When vanadium on a lattice site in rhombohedral C60 polymer (C) (R3̄m) is calculated with r²SCAN+rVV10, against HSE06's band edges, the defect's donor level, below the conduction-band bottom is 1.25 eV and the defect's deepest level, from the nearer band edge is 0.06 eV.